Sc6As2S in C2/m, (310) surface, ending in As over Sc / r2SCAN / outward relaxation of surface As atoms relative to the slab center: -0.01 angstrom
LaCeAl2O6 in P4/mmm / HSE06 / calculated lowest direct bandgap: 3.32 eV
AuPS2 in Pm / r2SCAN+rVV10 and r2SCAN (remark: signs depend on the cell's orientation) / piezoelectric charge constant (d31): 0.7 pC/N / piezoelectric charge constant (d32): 0.3 pC/N / piezoelectric charge constant (d33): 1.9 pC/N / piezoelectric charge constant (d35): 0.4 pC/N
tetragonal Al₄InAu₃La₂ in P4̄m2, tetragonal / r2SCAN / V/N: 21.3 Å3/atom
tetragonal Bi₃Zn₄Cs in P4/mmm, tetragonal / PET-MAD-S 1.6 (machine-learned potential) / Hill-averaged shear modulus GH: 10.88 GPa / VRH-averaged elastic modulus E: 28.20 GPa / elastic constant C11: 47.75 GPa / elastic constant C12: 7.94 GPa / elastic constant C13: 17.37 GPa / elastic constant C33: 28.74 GPa
monoclinic Y₃LaO₆ in C2, monoclinic / HSE06 / calculated lowest direct bandgap: 5.32 eV / calculated Eg (with SOC): 5.16 eV
rhombohedral Co₈FeZr₃ in R3m, rhombohedral / r2SCAN / shear elastic modulus: 68.9 GPa / elastic modulus: 182 GPa / Poisson's ratio: 0.32 / density: 8.29 g/cm^3 / bulk modulus −V(∂P/∂V): 173 GPa / Ranganathan–Ostoja-Starzewski anisotropy index: 0.87
monoclinic Sr₂H₃B₅O₁₁ in C2, monoclinic / r2SCAN shifted to the HSE06 gap / absorption threshold for vertical transitions at α = 1 μm⁻¹: 7.57 eV / calculated energy difference ΔE (absorption onset minus band gap): 0.20 eV / absorption threshold for vertical transitions at α = 10 μm⁻¹: 8.58 eV / 589 nm absorption coefficient due to k-conserving transitions: 0.00 per μm / η_max of an ideal 0.5 μm thick solar cell (direct transitions only): 0.0 %
monoclinic Ir₃La₆Te in P2₁/m, monoclinic / r2SCAN+rVV10 / compression modulus: 58 GPa
rhombohedral Ba₂P₂Se₆ (barium hexaselenohypodiphosphate) in R3̄, rhombohedral / r2SCAN + spin-orbit coupling / spin splitting of the valence band: 0.00 meV / valence-band spin-splitting coefficient α: 0.00 eV Å / magnitude of the conduction-band spin splitting: 0.00 meV / coefficient α of the linear-in-k spin splitting in the conduction band: 0.00 eV Å
tetragonal Al₄CuNi₅ in P4/mmm, tetragonal / r2SCAN / optical absorption per unit volume of a small spherical particle in water between 400 and 700 nm: 24 μm²/μm³ / optical absorption per unit volume of a small spherical particle in water between 700 and 1350 nm: 5.9 μm²/μm³
orthorhombic ordered Ba₂.₅Sr₀.₅Ti₂O₇ in Amm2, orthorhombic, at 1.5 GPa / PBEsol / V/N: 13.6 Å3/atom